{"formula": "CsOH·2H2O", "sg": "Pca21", "case": "Sr_Cs defect, 4a (0.15, 0.4, 0.39)", "xc": "r2SCAN with HSE06 band edges", "ZPL (h⁺ capture at q = 0) [eV]": 5.92, "structural relaxation energy after a defect of charge 0 captures a hole [eV]": 2.07, "free-to-bound emission peak (radiative hole capture, initial q = 0) [eV]": 3.85, "free-to-bound emission linewidth at 300 K (hole capture in charge state 0) [eV]": 1.07}
{"formula": "BaMgBiF", "sg": "P4/nmm", "case": "O_Bi defect", "xc": "r2SCAN+rVV10 with HSE06 band edges", "ZPL (h⁺ capture at q = 0) [eV]": 1.26, "structural relaxation energy after a defect of charge 0 captures a hole [eV]": 0.45, "mean phonon energy ħω for hole capture at q = 0 [meV]": 31, "lower limit of the Huang-Rhys parameter for hole capture at q = 0": 14.8, "classical hole capture barrier from the configuration coordinate diagram (initial charge 0) [eV]": 0.35, "free-to-bound emission peak (radiative hole capture, initial q = 0) [eV]": 0.80}
{"formula": "Li4Ca2MgSi2N6", "sg": "C2/m", "case": "Al on Si's site", "xc": "r2SCAN with HSE06 band edges", "remark": "further charges may be stable", "ZPL energy for electron capture by the 0 charge state [eV]": 3.65, "lattice reorganization energy λ (e⁻ capture, initial q = 0) [eV]": 0.78, "average phonon energy for electron capture in charge state 0 [meV]": 69, "lower bound to the Huang-Rhys S factor for electron capture at a centre in charge state 0": 11.3, "classical activation energy for non-radiative electron capture by a centre of charge 0 [eV]": 2.65, "free-to-bound emission peak (radiative electron capture, initial q = 0) [eV]": 2.87}
{"formula": "BiScO4", "sg": "Cmmm", "case": "V_Sc defect", "xc": "r2SCAN with HSE06 band edges", "ZPL (h⁺ capture at q = +1) [eV]": 0.90, "structural relaxation energy after a defect of charge +1 captures a hole [eV]": 0.56, "mean phonon energy ħω for hole capture at q = +1 [meV]": 45, "lower limit of the Huang-Rhys parameter for hole capture at q = +1": 12.5, "classical hole capture barrier from the configuration coordinate diagram (initial charge +1) [eV]": 0.05}
{"formula": "hafnium iodide", "sg": "C2/c", "case": "Zr_Hf defect", "xc": "r2SCAN+rVV10 with HSE06 band edges", "ZPL (h⁺ capture at q = -1) [eV]": 2.64, "structural relaxation energy after a defect of charge -1 captures a hole [eV]": 0.37, "mean phonon energy ħω for hole capture at q = -1 [meV]": 16, "lower limit of the Huang-Rhys parameter for hole capture at q = -1": 22.9, "classical hole capture barrier from the configuration coordinate diagram (initial charge -1) [eV]": 3.47, "free-to-bound emission peak (radiative hole capture, initial q = -1) [eV]": 2.27}
{"formula": "K2MgH4", "sg": "I4/mmm", "case": "Sc on Mg's site", "xc": "r2SCAN with HSE06 band edges", "ZPL (h⁺ capture at q = 0) [eV]": 2.89, "structural relaxation energy after a defect of charge 0 captures a hole [eV]": 0.72, "mean phonon energy ħω for hole capture at q = 0 [meV]": 141, "lower limit of the Huang-Rhys parameter for hole capture at q = 0": 5.1, "classical hole capture barrier from the configuration coordinate diagram (initial charge 0) [eV]": 1.62, "free-to-bound emission peak (radiative hole capture, initial q = 0) [eV]": 2.17}
{"formula": "rock-salt BaTe", "sg": "Fm-3m", "case": "Na on Ba's site", "xc": "r2SCAN+rVV10 with HSE06 band edges", "remark": "further charges may be stable", "ZPL energy for electron capture by the 0 charge state [eV]": 2.01, "lattice reorganization energy λ (e⁻ capture, initial q = 0) [eV]": 0.30, "average phonon energy for electron capture in charge state 0 [meV]": 14, "lower bound to the Huang-Rhys S factor for electron capture at a centre in charge state 0": 21.9, "classical activation energy for non-radiative electron capture by a centre of charge 0 [eV]": 2.47, "free-to-bound emission peak (radiative electron capture, initial q = 0) [eV]": 1.71}
{"formula": "Ca2Sb2S5", "sg": "P21/c", "case": "S on Sb's site, site 4e at 0.38 0.66 0.95", "xc": "r2SCAN+rVV10 with HSE06 band edges", "ZPL energy for electron capture by the 0 charge state [eV]": 1.21, "lattice reorganization energy λ (e⁻ capture, initial q = 0) [eV]": 0.58, "average phonon energy for electron capture in charge state 0 [meV]": 25, "lower bound to the Huang-Rhys S factor for electron capture at a centre in charge state 0": 23.2, "classical activation energy for non-radiative electron capture by a centre of charge 0 [eV]": 0.17, "free-to-bound emission peak (radiative electron capture, initial q = 0) [eV]": 0.62}